{"formula": "indium antimonide", "xc": "PBEsol", "volume of the conventional unit cell (8 atoms) [Å³]": 277.6}